Computed values

1. tetragonal LaRuZnGa2 in P4/mmm: r2SCAN meta-GGA resistivity times mean free path along worst axis 20.7 ×10⁻¹⁶ Ω m²
2. orthorhombic CrRuAs2 in Pmn2_1: r2SCAN meta-GGA resistivity times mean free path along worst axis 34.8 ×10⁻¹⁶ Ω m², spin polarisation of current 4 %
3. tetragonal Hf3Rh2C2 in I4/mmm: r2SCAN meta-GGA resistivity times mean free path along worst axis 236 ×10⁻¹⁶ Ω m²
4. monoclinic Sc4Bi2AsSe in P2/m: r2SCAN meta-GGA resistivity times mean free path along worst axis 28.7 ×10⁻¹⁶ Ω m²
5. Ti3Nb3Pt2 in R32: r2SCAN meta-GGA resistivity times mean free path along worst axis 16.3 ×10⁻¹⁶ Ω m²
6. trigonal ScMgPt2Al2 in P-3m1: r2SCAN meta-GGA resistivity times mean free path along worst axis 10.8 ×10⁻¹⁶ Ω m²
7. tetragonal Ba2Ag7Zn in P-4m2: r2SCAN meta-GGA resistivity times mean free path along worst axis 36.5 ×10⁻¹⁶ Ω m²
8. monoclinic Y3PdSi3 in C2/m: r2SCAN meta-GGA resistivity times mean free path along worst axis 39.2 ×10⁻¹⁶ Ω m²